At the r²SCAN level, PbSe2 [Pa-3] shows a unit cell volume (Z = 4) of 377.6 Å³ and a volume per atom of 31.47 Å³.

At the GGA-PBEsol level, intermetallic TiNiPt₅ [P4/mmm] shows a unit cell volume (Z = 1) of 105.9 Å³ and a volume per atom of 15.13 Å³.

At the GGA-PBEsol level, intermetallic Pt₃CuSn₆ [R3̄m] shows a unit cell volume (hexagonal axes, 30 atoms) of 635.9 Å³.

At the MACE-MPA-0 (machine-learned potential) level, intermetallic Zn₉Li [P4/mmm] shows a unit cell volume (10 atoms) of 149.6 Å³.

According to MACE-MPA-0 (machine-learned potential), Ru2GeTa [P4/mmm] has a unit cell volume of 59.43 Å³, a number of formula units Z of 1 and a volume per atom of 14.86 Å³.

According to PBE+D3(BJ), 1T-PtSSe has a unit cell volume of 55.14 Å³, a number of formula units Z of 1 and a volume per atom of 18.38 Å³.

At the r2SCAN+SOC level, intermetallic AgAl₅ [P6̄2m] shows a unit cell volume (Z = 1) of 98.49 Å³.

At the GGA-PBE level, intermetallic MnPd₄Zn [P2₁/m] (remark: not the ground state) shows a unit cell volume of 179.6 Å³, a number of atoms in the cell of 12 and a volume per atom of 14.97 Å³.

At the HISS level, Ge3Si2C3 [Fmm2] shows a unit cell volume (32 atoms) of 418.5 Å³ and a volume per atom of 13.08 Å³.

At the GGA-PBEsol level, intermetallic TaPtIn [F4̄3m] shows a unit cell volume (Z = 4) of 237.6 Å³ and a volume per atom of 19.80 Å³.

According to r2SCAN+rVV10, the sodium lead telluride Na₂Pb₂Te₃ [R3̄m] has a unit cell volume (hexagonal axes) of 689.2 Å³ and a number of formula units Z of 3.

At the r2SCAN+rVV10 level, SbAsP₂ [Cm] shows a unit cell volume (Z = 2) of 186.5 Å³.

At the r2SCAN+U level, the copper cobalt aluminum oxide Cu₃Co₂AlO₆ [C2/m] shows a unit cell volume (Z = 2) of 236.6 Å³.

According to HSE, CuAuSn [F-43m] has a unit cell volume (Z = 4) of 243.2 Å³.

At the GGA-PBEsol level, InTeS₂ [R3̄m] shows a unit cell volume (hexagonal axes, 12 atoms) of 298.9 Å³ and a volume per atom of 24.91 Å³.

According to PET-OMat-S (machine-learned potential), antiperovskite tetramanganese nitride [Pm3̄m] has a unit cell volume (5 atoms) of 52.60 Å³ and a volume per atom of 10.52 Å³.

According to r²SCAN, Ga₇P₂N₄Sb [R3m] has a unit cell volume (hexagonal axes, Z = 3) of 681.5 Å³.

At the DFT-LDA level, TaOs2In [Fm-3m] shows a unit cell volume of 251.3 Å³ and a number of atoms in the cell of 16.

According to r2SCANh, the lutetium silver tantalum oxide Lu₁₁AgTa₄O₂₈ [P1] has a unit cell volume of 556.2 Å³ and a number of formula units Z of 1.

According to SevenNet-l3i5 (machine-learned potential), the iron lithium selenide Fe₃Li₃Se₄ [Cm] (remark: doubtful: it relaxed to a cell whose proportions differ from the given one's by over 8%) has a unit cell volume (20 atoms) of 389.0 Å³.

At the bond-order (force field) level, zinc blende cadmium telluride shows a unit cell volume of 272.7 Å³ and a number of formula units Z of 4.

At the LAK level, the iridium germanide IrGe₂ [Fm3̄m] shows a unit cell volume (12 atoms) of 212.3 Å³.

According to r²SCAN, the lithium cadmium boride Li₄CdB₄ [P3̄m1] has a unit cell volume (Z = 1) of 112.4 Å³.

At the HSE level, the nickel lead arsenide Ni₅PbAs [P4/mmm] shows a unit cell volume of 91.98 Å³, a number of formula units Z of 1 and a volume per atom of 13.14 Å³.